Calculated properties

[PBEsol] Ag₂SnTeO₆ in R3, No. 146: unit-cell volume (hexagonal axes, Z = 3) = 410.7 Å³
[MACE-MPA-0 (machine-learned potential)] Ga₃AsSb₂ in Imm2, No. 44: unit-cell volume (12 atoms) = 332.5 Å³, volume per atom = 27.71 Å³
[LDA] rhombohedral BTO: unit-cell volume (hexagonal axes, 15 atoms) = 185.9 Å³
[HSE06] Cs2PbCl2IBr in Fmm2: unit-cell volume = 1229 Å³, number of formula units Z = 4